Simulation summary

Ba2MgBi2 (space group Cmc21), (100) surface, ending in Ba2MgBi2 over Ba2MgBi2, from the bulk band edges
functional: DFT-HSE06
surface electron affinity (EA): 2.79 eV